Simulation summary

DFT (r2SCAN) run on tetragonal In3AgLa4 in No. 123 finished: modulus of rigidity (G) = 21.9 GPa, Young's modulus (Y) = 57.3 GPa, transverse contraction ratio = 0.31, ρ = 6.96 g/cm3, bulk modulus = 49.6 GPa, A_U = 1.6